Task: estimate the SCAN result for AlB2-type TiB2 (P6/mmm).
Answer: unit cell volume (Z = 1) 25.50 Å³

Q: What does PET-OMAD-S+D3(BJ) (machine-learned potential) give for Bi2Sb2Se3Te3 (Cm)?
A: The unit cell volume is 569.4 Å³ and the number of formula units Z is 2.